Formula, Space group, System, Method, Result
rhombohedral Sc₂Se₂Te, R3̄m, -, r2SCAN+rVV10, lowest optical-branch frequency at the BZ center (negative for an imaginary mode) 63.96 1/cm
In(101)/PtGe₂(110), -, -, r2SCAN+rVV10, ideal work of separation 1.23 J m⁻²; shortest interatomic distance across the interface 2.72 Å; ΔΦ (In relative to PtGe₂) -0.504 eV
hexagonal Al₃CoGe₂La₃, P6̄2m, -, r2SCAN, 3p orbital population per Al atom (occupied states) 2.0; normalized first moment of the occupied Al 3p projected density of states about EF -2.92 eV; 4s orbital population per Ge atom (occupied states) 1.3; normalized first moment of the occupied Ge 4s projected density of states about EF -8.38 eV; 4p orbital population per Ge atom (occupied states) 2.9; normalized first moment of the occupied Ge 4p projected density of states about EF -2.25 eV
tetragonal Hf₂MgPt₂ (1 0 0), P4/mbm, "terminated by a half-occupied layer of Mg, with Pt beneath", r2SCAN, mean of the two principal surface stresses (tension positive) 0.7 N/m